* MnP-type CoAs, reaction: uptake_S: the RPA on a reaction (on r2SCAN's orbitals) energy released on reaction with solid S (RPA) 0.99 eV per S atom